Within r2SCAN, tetragonal TaN [I41md, tetragonal] is found to have an average on-site force constant of Ta of 472 N/m and an average on-site force constant of N of 257 N/m.
Within r2SCAN+U+rVV10, triclinic CrIn2F5 [P-1, triclinic] is found to have an average on-site force constant of In of 46 N/m, an average on-site force constant of Cr of 426 N/m and an average on-site force constant of F of 104 N/m.
Within r2SCAN, monoclinic ScAgSrS3 [P21/m, monoclinic] is found to have an average on-site force constant of Ag of 84 N/m, an average on-site force constant of Sr of 65 N/m, an average on-site force constant of Sc of 114 N/m and an average on-site force constant of S of 100 N/m.
RbBa4Sb3O [I4/mcm] was studied in r2SCAN+rVV10, where its average on-site force constant of Rb equals 35 N/m, its average on-site force constant of Ba equals 66 N/m, its average on-site force constant of Sb equals 66 N/m and its average on-site force constant of O equals 73 N/m.